First-principles data

* CsRbCl₂ in Fm3̄m, cubic: r²SCAN+rVV10 net magnetic moment 0.00 μB per atom
* IrTeBr in P3̄m1, trigonal: r2SCAN meta-GGA net magnetic moment 0.00 μB per atom
* KPt2B2 in Cmcm: r2SCAN meta-GGA net magnetic moment 0.00 μB per atom
* TlAl₃Te₅ in Cmcm, orthorhombic: r²SCAN+rVV10 net magnetic moment 0.00 μB per atom
* FeNi₃P₂ in Pn3̄m, cubic: r2SCAN meta-GGA net magnetic moment 0.00 μB per atom
* digallium tetrachloride in Pnna, orthorhombic: r2SCAN meta-GGA net magnetic moment 0.00 μB per atom
* NbFeBi in F4̄3m, cubic, cell parameters taken from NbFeSb: DFT-LDA net magnetic moment 0.00 μB per atom
* Ca₆CBi₂O in Fm3̄m, cubic: r²SCAN+rVV10 net magnetic moment 0.00 μB per atom